First-principles data

According to r2SCAN, Bi3Li4 in Immm (wavelength: 633, thickness: 10) has a redness a* of 1, a yellowness b* of -1, a chroma C* of 1, a share of sunlight that a flat surface absorbs of 33 %, a transmittance of daylight through a film 10 nm thick of 39 % and a width of the hyperbolic range of photon energy of 1.63 eV.
According to PBEsol, Cu2GeLi in Fm-3m (wavelength: 633, thickness: 10) has a redness a* of -2, a yellowness b* of -21, a chroma C* of 22, a share of sunlight that a flat surface absorbs of 31 %, a transmittance of daylight through a film 10 nm thick of 55 % and a width of the hyperbolic range of photon energy of 0.00 eV.